{"formula": "Li₃Bi₂PuSe₆", "sg": "C2/m", "xc": "r²SCAN", "net magnetic moment [μB/formula unit]": 0.00}
{"formula": "Mg₂SnCl₆", "sg": "P3̄1m", "xc": "r²SCAN+rVV10", "net magnetic moment [μB/formula unit]": 0.00}
{"formula": "yttrium oxyselenide", "sg": "I4/mmm", "xc": "r²SCANh", "magnetic moment [μB per formula unit]": 0.00}
{"formula": "RbCoF₄", "sg": "P4/mmm", "xc": "r²SCAN", "total spin moment per formula unit [μB]": 0.00}
{"formula": "wurtzite lithium bromide", "xc": "r²SCAN+rVV10", "magnetic moment [μB/formula unit]": 0.00}
{"formula": "Si32C31", "sg": "P-42m", "xc": "HSE06", "net magnetic moment [μB/formula unit]": 0.00}
{"formula": "EuSnS₂", "sg": "P2₁/c", "xc": "r²SCAN+rVV10", "total spin moment per formula unit [μB]": 7.0}
{"formula": "Ti₆VBi₂", "sg": "P6̄2m", "xc": "r²SCAN", "net moment per formula unit [μB]": 0.00}
{"formula": "AgNbBr₃Cl₃", "sg": "C2", "xc": "r²SCAN+rVV10", "magnetic moment [μB per formula unit]": 0.00}
{"formula": "SrLu₂O₂F₄", "sg": "Pm", "xc": "r²SCAN+rVV10", "total spin moment [μB per formula unit]": 0.00}
{"formula": "CaW2O7", "sg": "Cmc21", "xc": "r²SCAN", "total spin moment [μB per formula unit]": 0.00}
{"formula": "EuSe2", "sg": "P4/nmm", "xc": "HSEsol", "magnetic moment [μB per formula unit]": 6.21}
{"formula": "LiAm(CN₂)₂", "sg": "P2₁/m", "xc": "r²SCAN", "total magnetic moment per formula unit [μB]": 6.0}
{"formula": "SrIrCo", "sg": "Imma", "xc": "LDA", "remark": "other calculations of this phase find no net moment", "net moment [μB per formula unit]": 1.54}
{"formula": "AcFeTcO₆", "sg": "P312", "xc": "r²SCAN+U", "total spin moment per formula unit [μB]": 0.00}
{"formula": "ZrTeSe", "sg": "P3m1", "xc": "r²SCAN+D4", "magnetic moment per formula unit [μB]": 0.00}
{"formula": "PtInGe", "sg": "F-43m", "xc": "r²SCAN", "magnetic moment per formula unit [μB]": 0.00}
{"formula": "LiSnSbSe₃", "sg": "P3m1", "xc": "r²SCAN+rVV10", "magnetic moment per formula unit [μB]": 0.00}
{"formula": "Ag₂ZrF₈", "sg": "I422", "xc": "r²SCAN", "net moment [μB/formula unit]": 0.00}
{"formula": "C₁₀H₁₄CoN₄O₈", "sg": "P1̄", "xc": "r²SCAN+rVV10", "net moment [μB per formula unit]": 3.00}
{"formula": "La₆WO₁₂", "sg": "R3̄", "xc": "r²SCAN+rVV10", "total magnetic moment per formula unit [μB]": 0.00}
{"formula": "BaHf(BO3)2", "sg": "R-3", "xc": "r²SCAN", "net moment [μB per formula unit]": 0.00}
{"formula": "hexagonal antiperovskite Ba₃BiN", "xc": "r²SCAN+rVV10", "magnetic moment [μB per formula unit]": 0.00}
{"formula": "MgFePd₆", "sg": "Cmmm", "xc": "vdW-DF2", "remark": "another spin order may be lower", "total spin moment per formula unit [μB]": 4.24}
{"formula": "CrPt₄", "sg": "P1̄", "xc": "PBEsol", "total magnetic moment [μB/formula unit]": 0.00}
{"formula": "Co₄Zn", "sg": "I4/m", "xc": "r²SCAN+SOC", "magnetic moment [μB/formula unit]": 6.88}
{"formula": "lithium caesium sulphate", "sg": "Pnma", "xc": "r²SCAN", "magnetic moment per formula unit [μB]": 0.00}
{"formula": "Na₂FeCl₄", "sg": "Pbam", "xc": "r²SCAN", "net magnetic moment [μB/formula unit]": 0.00}
{"formula": "molybdenum monocarbide", "sg": "I4₁md", "xc": "LDA", "magnetic moment [μB per formula unit]": 0.00}
{"formula": "Cu2InGaO4", "sg": "P-3m1", "xc": "HSE06", "magnetic moment per formula unit [μB]": 0.00}
{"formula": "Pd₂Co₂GeSi", "sg": "P6̄m2", "xc": "r²SCAN", "remark": "not the ground state; doubtful", "total spin moment [μB per formula unit]": 3.14}
{"formula": "TiWB₂", "sg": "Pmc2₁", "xc": "r²SCAN", "magnetic moment [μB per formula unit]": 0.00}